Computed values

r2SCAN meta-GGA run on TiWB3 (Cmcm) finished: hull distance = 2 meV atom⁻¹, E_coh = 7.06 eV atom⁻¹, total DOS at the Fermi energy = 0.25 per eV per atom, bare electronic specific heat coefficient γ = 3.00 mJ/(mol K²), crystallographic density Dx = 9.51 g/cm³, ΔHf (incl. SOC) = -0.809 eV atom⁻¹
r2SCAN meta-GGA run on Pt4Pd5 (I4/mmm, No. 139) finished: hull distance = 52 meV atom⁻¹, E_coh = 4.79 eV atom⁻¹, total DOS at the Fermi energy = 1.41 per eV per atom, bare electronic specific heat coefficient γ = 29.88 mJ/(mol K²), crystallographic density Dx = 15.91 g/cm³, ΔHf (incl. SOC) = 0.013 eV atom⁻¹
r2SCAN meta-GGA run on GaMn6CrN2 (P4/mmm, No. 123) finished: hull distance = 7 meV atom⁻¹, E_coh = 3.91 eV atom⁻¹, total DOS at the Fermi energy = 0.32 per eV per atom, bare electronic specific heat coefficient γ = 7.6 mJ/(mol K²), crystallographic density Dx = 6.33 g/cm³
r2SCAN meta-GGA run on ordered ScTe0.75Se0.25 (Cmmm, No. 65) finished: hull distance = 73 meV atom⁻¹, E_coh = 4.58 eV atom⁻¹, total DOS at the Fermi energy = 0.62 per eV per atom, bare electronic specific heat coefficient γ = 2.92 mJ/(mol K²), crystallographic density Dx = 5.49 g/cm³, ΔHf (incl. SOC) = -1.396 eV atom⁻¹
r2SCAN meta-GGA run on Zn3Sr (Pmmn, No. 59) finished: hull distance = 14 meV atom⁻¹, E_coh = 1.79 eV atom⁻¹, total DOS at the Fermi energy = 0.40 per eV per atom, bare electronic specific heat coefficient γ = 3.76 mJ/(mol K²), crystallographic density Dx = 5.30 g/cm³
r2SCAN meta-GGA run on skutterudite Pt4EuGe12 finished: hull distance = 24 meV atom⁻¹, E_coh = 4.57 eV atom⁻¹, total DOS at the Fermi energy = 0.53 per eV per atom, bare electronic specific heat coefficient γ = 21.1 mJ/(mol K²), crystallographic density Dx = 9.22 g/cm³, ΔHf (incl. SOC) = -0.362 eV atom⁻¹ [observed: Sommerfeld coefficient = 219 mJ/(mol K²) (filled skutterudite)]
r2SCAN meta-GGA run on Ga4CuIrY2 (Amm2, No. 38) finished: hull distance = 4 meV atom⁻¹, E_coh = 4.55 eV atom⁻¹, total DOS at the Fermi energy = 0.35 per eV per atom, bare electronic specific heat coefficient γ = 6.56 mJ/(mol K²), crystallographic density Dx = 8.26 g/cm³, ΔHf (incl. SOC) = -0.717 eV atom⁻¹
r2SCAN meta-GGA run on La8Ir5Pd (I-4) finished: hull distance = 0.0 meV atom⁻¹, E_coh = 5.86 eV atom⁻¹, total DOS at the Fermi energy = 0.52 per eV per atom, bare electronic specific heat coefficient γ = 17.1 mJ/(mol K²), crystallographic density Dx = 9.84 g/cm³, ΔHf (incl. SOC) = -0.745 eV atom⁻¹
r2SCAN meta-GGA run on Al4MgSr (P6/mmm, No. 191) finished: hull distance = 60 meV atom⁻¹, E_coh = 3.14 eV atom⁻¹, total DOS at the Fermi energy = 0.48 per eV per atom, bare electronic specific heat coefficient γ = 6.84 mJ/(mol K²), crystallographic density Dx = 2.71 g/cm³
r2SCAN meta-GGA run on CoFe5 (P4/mmm, No. 123) finished: hull distance = 1 meV atom⁻¹, E_coh = 4.76 eV atom⁻¹, total DOS at the Fermi energy = 0.53 per eV per atom, bare electronic specific heat coefficient γ = 7.56 mJ/(mol K²), crystallographic density Dx = 8.09 g/cm³
r2SCAN meta-GGA run on Mn23B2C4 (Imm2, No. 44) finished: hull distance = 78 meV atom⁻¹, E_coh = 4.08 eV atom⁻¹, total DOS at the Fermi energy = 0.60 per eV per atom, bare electronic specific heat coefficient γ = 41.2 mJ/(mol K²), crystallographic density Dx = 7.09 g/cm³
r²SCAN+rVV10 run on PtBa8N2 (C2/c, No. 15) finished: hull distance = 71 meV atom⁻¹, E_coh = 3.52 eV atom⁻¹, total DOS at the Fermi energy = 0.54 per eV per atom, bare electronic specific heat coefficient γ = 13.9 mJ/(mol K²), crystallographic density Dx = 4.03 g/cm³, ΔHf (incl. SOC) = -0.458 eV atom⁻¹
r2SCAN meta-GGA run on ZnAu2 (I4/mmm, No. 139) finished: hull distance = 7 meV atom⁻¹, E_coh = 2.94 eV atom⁻¹, total DOS at the Fermi energy = 0.25 per eV per atom, bare electronic specific heat coefficient γ = 1.74 mJ/(mol K²), crystallographic density Dx = 15.64 g/cm³, ΔHf (incl. SOC) = -0.172 eV atom⁻¹
r2SCAN meta-GGA run on NiRh2 (Immm) finished: hull distance = 41 meV atom⁻¹, E_coh = 5.14 eV atom⁻¹, total DOS at the Fermi energy = 1.39 per eV per atom, bare electronic specific heat coefficient γ = 9.81 mJ/(mol K²), crystallographic density Dx = 11.4 g/cm³
r2SCAN meta-GGA run on In3Ir2Sr4 (C2/m, No. 12) finished: hull distance = 82 meV atom⁻¹, E_coh = 3.60 eV atom⁻¹, total DOS at the Fermi energy = 0.57 per eV per atom, bare electronic specific heat coefficient γ = 12.15 mJ/(mol K²), crystallographic density Dx = 6.71 g/cm³, ΔHf (incl. SOC) = -0.412 eV atom⁻¹
r2SCAN meta-GGA run on Rh2In2Ga (P4/mbm) finished: hull distance = 68 meV atom⁻¹, E_coh = 4.19 eV atom⁻¹, total DOS at the Fermi energy = 0.51 per eV per atom, bare electronic specific heat coefficient γ = 5.95 mJ/(mol K²), crystallographic density Dx = 9.63 g/cm³